At the r2SCAN+rVV10 level, a film of tetragonal Zr9S2(101) on trigonal CaMg2As2(0001) shows a shortest distance across of 2.65 Å and an interface dipole of 1.07 eV.
According to DFT (PBEsol), V2CoNi3 in P4/mmm has a density of states within about 0.2 eV of the Fermi level of 1.102 states/eV per atom, a spin polarisation near the Fermi level of -28.56 %, a largest spin moment on one atom of 1.615 μB, a shear modulus (Hill average) of 100.0 GPa, a Young's modulus (Hill average) of 261.8 GPa and an elastic constant C11 of 422.4 GPa.
According to r2SCAN meta-GGA, GaAl2As2Sb in Imm2 has a lowest optical phonon at the zone centre (negative if imaginary) of 78.49 cm⁻¹, a mean lattice thermal conductivity at 300 K of 35.16 W/(m K) and a mean lattice thermal conductivity at 300 K with a single isotope of each element of 35.77 W/(m K).
At the HSE06+D3 level, a sheet of SbSe2 in C2/m (1 layer) shows a cleavage energy of 0.27 J/m2.
According to LAK, Ru2CoAl4 in R-3m has a density of states within about 0.2 eV of the Fermi level of 0.501 states/eV per atom.
At the r2SCAN+rVV10 level, Amm2 BaTiO3(010) on Ima2 Ba2In2O5(100) shows a shortest distance across of 2.00 Å and an interface dipole of -1.02 eV.
At the r2SCAN+rVV10 with HSE06 band edges level, a F dopant on a S site (FS) in CdAlSbS in R3m (at the defect's most favorable μ limit) shows a formation energy with Fermi level at valence band top (charge +1) of 1.19 eV and a formation energy with Fermi level at valence band top (charge -1) of 2.72 eV.
At the r2SCAN meta-GGA level, Lu(TeO3)Br in Pnma shows an energy above hull of 0.0 meV/atom, a cohesive energy of 4.95 eV/atom, a density of 6.09 g/cm³ and a formation energy with spin-orbit coupling of -2.196 eV/atom.
According to HSE06 hybrid DFT, a (010) slab of LaCoC in P21/c (6.2-Å-thick slab) has a computed smallest direct gap of 0.574 eV.
At the HSE06 hybrid DFT level, Sc3As2S in Immm (biaxially strained by -1% in the (100) plane) (remark: doubtful: the average over energy may be far from the value at the Fermi level itself, and can even change the other way) shows a density of states within about 0.2 eV of the Fermi level of 0.224 states/eV per atom.
According to HSE06 hybrid DFT, ordered Mg0.5Hg0.5Te in P-4m2 (biaxially strained by -1% in the (001) plane) has a lattice constant a of 4.577 Å, a lattice constant c of 6.546 Å, a density of 5.812 g/cm³, a mean distance to the nearest neighbour of 2.803 Å, a shortest distance from Te to its first shell of neighbours of 2.792 Å and a longest distance from Te to its first shell of neighbours of 2.836 Å.
According to r2SCAN+U, BaMo2(P2O7)2 in C2/c (at 600 K) has a frequency below which heat is carried (50%) of 59 cm-1 and a frequency below which heat is carried (90%) of 275 cm-1.